First-principles data

When MnFeCo2 (P4/mmm) is calculated with r2SCAN, the volume scaling exponent of the magnetic moment is 0.58 and the B is 187 GPa.